Simulation summary

## Al3Pu in R-3m, rhombohedral, [11-20] axis strained uniaxially by +3.6%
HISS results
remark: not the ground state
density of states within about 0.4 eV of the Fermi level: 0.281 states/eV per atom
spin polarisation near the Fermi level: -9.50 %
largest spin moment on one atom: 4.766 μB